Computed values

Calculations on La2Ru2SnSi (space group P4mm) with MACE-MPA-0 (machine-learned potential) yield a unit-cell volume of 139.9 Å³ and a number of formula units Z of 1.
With r²SCAN, we obtain for Sc2YAlN4 (space group P4mm) a unit-cell volume (Z = 1) of 94.26 Å³.